tetragonal BaCu₂Te₂ (I4/mmm, #139) | r2SCAN+rVV10 | heat of formation: -0.82 eV/atom
Y2O3 (R-3c) | r²SCAN | heat of formation: -3.82 eV/atom [lab value: Y2O3 (C): formation enthalpy = -1905.3 kJ/mol, or -3.9494 eV/atom (298 K)]